Calculated properties

gamma′-GaSe (No. 166)
functional: an independent-particle absorption spectrum (r2SCAN, shifted to HSE06's gap)
theoretical blueshift of the optical absorption onset from the electronic band gap: 0.26 eV
double refraction for 589 nm light: 0.066
n at 589 nm: 2.92
lab value: GaSe (phase not stated): size of the birefringence 0.376 (at 10600 nm), refractive index 3 (at 514 nm)

MoB<sub>2</sub>O<sub>6</sub> (No. 5), gap: HSE06, wavelength: 589, thickness: 500
functional: an independent-particle absorption spectrum (r2SCAN, shifted to HSE06's gap)
theoretical blueshift of the optical absorption onset from the electronic band gap: 0.09 eV
n at 589 nm: 1.71
double refraction for 589 nm light: 0.042